DFT results

Within r2SCAN+SOC, electrons in BiAsS$_{3}$ (No. 62) (remark: The undoped crystal's own electrons and holes change the coefficient by 10 μV/K or more up to 10¹⁸ per cm³ at 900 K, and the second set's often at heavier doping and lower temperature too. Those values hang on the gap, and on giving electrons and holes the same relaxation time. r2SCAN usually makes a gap too narrow. HSE06 gives these bands a gap of 1.29 eV) is found to have a maximum power factor per unit relaxation time (PF/τ) at 300 K of 8.5 ×10¹⁰ W/(m K² s), a maximum power factor per unit relaxation time (PF/τ) at 600 K of 17 ×10¹⁰ W/(m K² s) and a maximum power factor per unit relaxation time (PF/τ) at 900 K of 23 ×10¹⁰ W/(m K² s). Within r2SCAN+rVV10 and r2SCAN, Ag$_{3}$AsSe$_{4}$ (No. 31) is found to have an effective longitudinal optical phonon frequency of 15 meV. Within r2SCAN with HSE06's shift, amorphous In$_{14.7}$Al$_{11.2}$Sn$_{6.6}$Ga$_{6.2}$O$_{61.3}$ (remark: a learned potential made the glass) is found to have a n (λ = 633 nm) of 1.959. Zr$_{8}$Co$_{2}$NiPd (No. 89) was studied in PET-OMat-S (machine-learned potential), where its isotropic shear modulus μ (Hill approximation) equals 18.52 GPa, its isotropic Young's modulus in the Voigt–Reuss–Hill (VRH) scheme equals 52.63 GPa, its largest normal-mode wavenumber at the simulation cell's Brillouin-zone center equals 205.8 cm⁻¹, its excess enthalpy over a mechanical mixture of I422 Zr$_{4}$CoNi and I422 Zr$_{4}$CoPd equals -5.994 meV atom⁻¹, its Poisson's ratio from the Hill-averaged bulk and shear moduli equals 0.421 and its polycrystalline longitudinal sound velocity equals 4.282 km s⁻¹. AgFe(SO$_{4}$)$_{2}$ (No. 12) was studied in r2SCAN+U, where its elastic stiffness C44 equals 23.2 GPa, its elastic stiffness C55 equals 17.5 GPa, its elastic stiffness C66 equals 36.2 GPa, its elastic stiffness C15 equals -17.7 GPa, its elastic stiffness C25 equals -16.6 GPa and its elastic stiffness C35 equals -17.5 GPa. the tetragonal HfO$_{2}$(101)/trigonal Ge$_{2}$As$_{2}$Te$_{5}$(0001) heterojunction was studied in r2SCAN+rVV10 with HSE06 band edges, where its E$_{v}$(HfO$_{2}$) - E$_{v}$(Ge$_{2}$As$_{2}$Te$_{5}$) equals -2.94 eV and its E$_{c}$(HfO$_{2}$) - E$_{c}$(Ge$_{2}$As$_{2}$Te$_{5}$) equals 2.91 eV. Within r2SCAN+rVV10, hexagonal MoS$_{2}$(0001) with a hexagonal GaS(0001) overlayer, coincidence cell 2 is found to have an interfacial work of separation of 0.258 J/m^2, a shortest film–substrate distance of 3.41 Å and an interfacial dipole of -0.0508 eV. Within DFT-r2SCAN, SrLa3Rh (P63/mmc) is found to have a Fermi-level DOS projected onto Sr 4d orbitals (per eV per Sr atom) of 0.75, a Fermi-level DOS projected onto La 5d orbitals (per eV per La atom) of 1.16, a Fermi-level DOS projected onto La 4f orbitals (per eV per La atom) of 0.10 and a Fermi-level DOS projected onto Rh 4d orbitals (per eV per Rh atom) of 0.23. Ba$_{2}$PtO$_{4}$ (No. 139) was studied in DFT-r2SCAN, where its 400–700 nm absorption cross section per volume of a sphere in water in the small-particle limit equals 14 μm²/μm³ and its 700–1350 nm absorption cross section per volume of a sphere in water in the small-particle limit equals 15 μm²/μm³. La2Cu4SnGe3 (P-4m2) was studied in DFT-r2SCAN, where its elastic stiffness C11 equals 149 GPa, its elastic stiffness C12 equals 62.4 GPa, its elastic stiffness C13 equals 75.1 GPa, its elastic stiffness C33 equals 143 GPa, its elastic stiffness C44 equals 50.2 GPa and its elastic stiffness C66 equals 50.8 GPa. Within DFT-r2SCAN, HfNiCuAl (No. 187) is found to have a mean Bader atomic volume of hafnium of 13.8 Å^3, a mean Bader atomic volume of nickel of 18.6 Å^3, a mean Bader atomic volume of copper of 17.4 Å^3 and a mean Bader atomic volume of aluminum of 8.4 Å^3. NbVO$_{4}$ (No. 109) was studied in HSE06, on the structure from r2SCAN, of the electrons alone, at long wavelengths, where its optical birefringence equals 0.020 and its RI equals 2.394. Within r2SCAN+SOC, electrons in CsAg$_{3}$Se$_{2}$ (No. 12) (remark: The undoped crystal's own electrons and holes change the coefficient by 10 μV/K or more up to 10¹⁸ per cm³ at 600 K and up to 10¹⁹ at 900 K, and the second set's often at heavier doping and lower temperature too. Those values hang on the gap, and on giving electrons and holes the same relaxation time. r2SCAN usually makes a gap too narrow. HSE06 gives these bands a gap of 0.94 eV) is found to have a maximum power factor per unit relaxation time (PF/τ) at 300 K of 1.7 ×10¹⁰ W/(m K² s). VP$_{2}$ (No. 12) (+1.6% uniaxial deformation along [001]) was studied in DFT-PBEsol (remark: without LO-TO splitting), where its ω$_{max}$(Γ) equals 454 cm⁻¹. the crystalline HfTiN$_{2}$/a-ZrO$_{2}$ interface was studied in DFT-r2SCAN (remark: a learned potential made the glass), where its workfunction of the detached gate metal equals 2.635 eV and its work of adhesion W$_{ad}$ for rigid separation equals 2.632 J/m^2. KLiU$_{2}$S$_{4}$ (No. 63) was studied in DFT-r2SCAN, where its absolute value of the spin moment μ$_{S}$ at the U site (SOC included) equals 2.41 μ_B and its net spin moment with SOC equals 5.74 μB per formula unit. BiCuSCl$_{2}$ (No. 63) was studied in r2SCAN shifted to the HSE06 gap, where its refractive index along the a axis at 589 nm equals 3.16, its refractive index at 589 nm for light polarized along b equals 2.96 and its refractive index at 589 nm for light polarized along c equals 2.81. Within DFT-r2SCAN, CuAlS2 (P42/m) is found to have a C$_{13}$ of 4.43 GPa, a C$_{33}$ of 72.23 GPa, a C$_{44}$ of 4.14 GPa, a Poisson's ratio from the Hill-averaged bulk and shear moduli of 0.256, a polycrystalline longitudinal sound velocity of 3.005 km s⁻¹ and a polycrystalline transverse sound velocity of 1.722 km s⁻¹. Cr2Ir3 (I4/mmm) was studied in SevenNet-l3i5 (machine-learned potential), where its bulk modulus B equals 289 GPa. NaMnCrCl$_{6}$ (No. 163) was studied in DFT-HSE06, where its computed bandgap equals 3.32 eV. The (210) surface of ZrCrP (Pnma) (ending in P over Zr) was studied in DFT-r2SCAN, where its outward relaxation of surface P atoms relative to the slab center equals -0.02 Å. Li$_\text{Sr}$ in brownmillerite Sr$_{2}$In$_{2}$O$_{5}$ (No. 46) was studied in DD-RSH-CAM (remark: further charges may be stable), where its (1−/0) level relative to the valence band maximum equals 0.91 eV and its (1−/0) level's depth below the conduction band minimum equals 2.65 eV. Within DFT-r2SCAN, CaMgIr (No. 62) is found to have a hyperbolic window width of 0.00 eV and an average interband dielectric loss factor ε″ over the 800–2500 nm band of 29. NaBeTiTe$_{3}$ (No. 11) was studied in r2SCAN+rVV10, where its ΔH$_{f}$ equals -0.75 eV/atom.